First-principles data

CHGNet 0.3.0 (machine-learned potential) gives LiAlTe2 in I-42d a unit cell volume of 479.4 Å³, a number of atoms in the cell of 16 and a volume per atom of 29.97 Å³.
PET-OMAD-S (machine-learned potential) gives Co<sub>4</sub>Ga<sub>3</sub>Sn in P4/mmm, tetragonal a volume of the conventional unit cell of 98.23 Å³, a number of formula units Z of 1 and a volume per atom of 12.28 Å³.
HSE12s predicts that Ga<sub>4</sub>AlN<sub>4</sub>Sb in R3m, rhombohedral has a volume of the unit cell (hexagonal axes, 30 atoms) of 422.0 Å³ and a volume per atom of 14.07 Å³.
r2SCAN predicts that BeZn<sub>2</sub>HgTe<sub>4</sub> in P-42m, tetragonal has a unit cell volume (8 atoms) of 228.4 Å³ and a volume per atom of 28.56 Å³.
LAK predicts that Pb<sub>3</sub>SnO in Pm-3m, cubic has a unit cell volume (Z = 1) of 139.6 Å³.
r2SCAN gives Li<sub>4</sub>IrPtGa<sub>2</sub> in R3m, rhombohedral a unit cell volume (hexagonal axes, 24 atoms) of 320.4 Å³.
vdW-DF-cx predicts that RbVBr<sub>6</sub> in F-43m, cubic has a unit cell volume of 1005 Å³ and a number of atoms in the cell of 32.
WC gives SrMg<sub>2</sub>P<sub>2</sub>O<sub>8</sub> in P-3, trigonal a cell volume V (13 atoms) of 186.2 Å³.